{"compound": "WTiGeSi3", "space_group": "P4/mmm", "method": "PBEsol", "bulk resistivity at room temperature [μΩ·cm]": 19}
{"compound": "ZnMnO2", "space_group": "P3m1", "method": "r2SCAN", "computed bandgap [eV]": 0.3}